Simulation summary

Q: What does r2SCAN+rVV10 give for ML InSe/Sc(0001) (remark: the sheet didn't stay whole)?
A: The unrelaxed work of separation is 6.73 J/m², the spacing is 1.46 Å, the work function of the contact is 3.61 eV and the change of vacuum level on adding the sheet is 1.46 eV.